Calculated properties

Within r²SCAN, tetragonal AlZn₂AuSr [I4mm, #107] is found to have an EFG tensor eigenvalue Vzz for Sr of 3.03 ×10²¹ V/m², an EFG asymmetry (Sr) of 0.00, an abs(CQ) for Sr of 22.4 MHz, a highest NQR transition frequency for Sr of 3.73 MHz and an EFG tensor eigenvalue Vzz for Zn of -1.29 ×10²¹ V/m².

A neutral Fe vacancy (site 2 of 2) in HfFe6Zn6 [C2/m] (26-atom cell) was studied in r2SCAN+rVV10, where its electronic DOS in a window of about ±0.4 eV centered on the Fermi energy equals 0.605 states/eV per atom, its spin polarization around the Fermi energy equals -31.15 %, its total magnetization of the cell equals 25.82 μB and its largest atomic spin magnetic moment equals 2.774 μB.

rhombohedral WFe₃Zr₂ [R3̄m, #166] was studied in r2SCAN+rVV10, where its electronic DOS in a window of about ±0.4 eV centered on the Fermi energy equals 0.697 states/eV per atom, its spin polarization around the Fermi energy equals 18.30 % and its largest atomic spin magnetic moment equals 2.425 μB.

Within r2SCAN+U, monoclinic Mn₂Na₃SbO₆ [C2/m, #12] is found to have a net magnetic moment μ of 0.00 μB/atom.

orthorhombic Pa₃ScN₆ [Cmc2₁, #36] was studied in r²SCAN, where its enthalpy of formation equals -1.93 eV atom⁻¹.

Within r2SCAN with HSE06 band edges, aluminum incorporated on the germanium sublattice (AlGe) in triclinic calcium metagermanate [P1̄, #2] (lattice site 2i, frac. coords [0.48, 0.44, 0.81]) (remark: further charges may be stable) is found to have a no. of unpaired electrons for defect charge +2 of 1, a no. of unpaired electrons for defect charge 0 of 1 and a no. of unpaired electrons for defect charge -1 of 0.00.

tetragonal AlAu₄Ag₃ [P4/mmm, #123] was studied in r²SCAN, where its ε1 at 633 nm equals -20 and its imaginary permittivity ε″ at 633 nm equals 11.

monoclinic Ba₆As₂PN [P2₁/c, #14] was studied in r2SCAN+rVV10, where its valence-band separation Ev1 − Ev2 equals 0.00 eV.

A random mixed crystal of ZrHf (Hf fraction 0.5) [P6₃/mmc, #194] was studied in r²SCAN, where its alloy mixing energy E_mix equals 2.8 meV per atom, its interaction parameter Ω equals 0.011 eV per shared site, its density equals 9.77 g/cm³ and its departure of the cell volume from Vegard's law (positive if larger) equals 0.0 %.

Np(PO4)F [C2/m] was studied in r²SCAN, where its computed smallest direct band-gap energy Eg,dir equals 1.54 eV and its computed fundamental gap including spin–orbit effects equals 1.41 eV.

Within rVV10, rhombohedral HfSn₂SiO₆ [R3, #146] is found to have a volume per atom of 15.7 A^3/atom.

monoclinic LaPN₂ [C2/c, #15] was studied in perturbation theory (r2SCAN), where its optical dielectric constant (AMSET input) equals 5.9.

Within HSE, P on C's site next to Si on C's site in C [Fd-3m] (remark: the host may rearrange around P_C–Si_C(-3)) is found to have a total magnetization for charge state q = -3 of 0 μB.

Within GGA-PBEsol, tetragonal Nb₄TiTaSi₄ [P4/m, #83] (biaxially strained by -0.5% in the (001) plane) is found to have a minimum optical phonon frequency ω_min at the Γ point (imaginary modes negative) of 115.0 cm^-1.

orthorhombic CrScMgS₄ [Imma, #74] was studied in r²SCAN, where its mean Cr spin magnetic moment including the spin polarization it induces equals 3 μB.

Within r²SCAN, NaLi2CuF6 [R3] is found to have an abs(CQ) for Cu of 0.891 MHz and a highest NQR transition frequency for Cu of 0.446 MHz.

Within r²SCAN, Rh4AuZnGa2 [P4/mmm] is found to have an intensity reflection coefficient at 450 nm of 52 %, an intensity reflection coefficient at 550 nm of 54 %, an intensity reflection coefficient at 633 nm of 54 % and an intensity reflection coefficient at 650 nm of 54 %.

P42/nmc ZrO2(001) on I-42m Cu2ZnGeS4(001) was studied in r2SCAN+rVV10, where its interfacial work of separation equals 0.91 J m⁻², its shortest distance across the interface equals 2.07 angstrom and its interface dipole barrier equals -0.23 eV.

CsKPo [P4/nmm] was studied in r2SCAN+rVV10, where its CBM effective mass equals 0.24 m_0.

hexagonal CaBaSi₄ [P6/mmm, #191] was studied in HSE (remark: doubtful: it includes the strain energy of another functional's geometry), where its enthalpy of formation equals -0.29 eV atom⁻¹.

monoclinic Sb₃AsS₂Se₄ [Cm, #8] was studied in r2SCAN+rVV10+SOC, where its enthalpy of formation equals -0.24 eV atom⁻¹.

cubic PdZr₃ [Pm3̄n, #223] was studied in r²SCAN, where its interband imaginary permittivity ε″ at 0.5 eV equals 80, its interband imaginary permittivity ε″ at 0.75 eV equals 64, its interband imaginary permittivity ε″ at 1 eV equals 54, its interband imaginary permittivity ε″ at 1.25 eV equals 42, its interband imaginary permittivity ε″ at 1.5 eV equals 43 and its interband imaginary permittivity ε″ at 2 eV equals 27.

Al on Ge's site in monoclinic GeP [C2/m] was studied in a hydrogen-like model (on r2SCAN+rVV10's band mass) (remark: a hydrogen-like estimate), where its energy of the defect's acceptor level (E_VBM = 0) equals 0.04 eV and its energy separation between the deepest defect level and the nearest band edge equals 0.04 eV.

Within PBEsol+DMFT at 600 K with a fixed double counting, trigonal Ni₁₂Co₅Y₇ [P3̄m1, #164] (double counting: fixed, bands: pbesol, kelvin: 600) is found to have a share of the density of states projected onto magnetic ions at the poorer gap edge in dynamical mean-field theory (0 if there is no gap or a wide band sets it) of 0.00 %.